Computed values

La8SnBi4Te3 (R-3m) was studied in r2SCAN+rVV10, where its occupied Sn 5p band center relative to the Fermi level equals -1.32 eV, its occupation n_6s per Bi atom equals 1.6, its occupied Bi 6s band center relative to the Fermi level equals -10.74 eV, its occupation n_6p per Bi atom equals 3.7, its occupied Bi 6p band center relative to the Fermi level equals -2.21 eV and its occupation n_5s per Te atom equals 1.6. Ga2Hg2Br7 (#8) was studied in r2SCAN+rVV10, where its occupied Br 4p band center relative to the Fermi level equals -3.29 eV.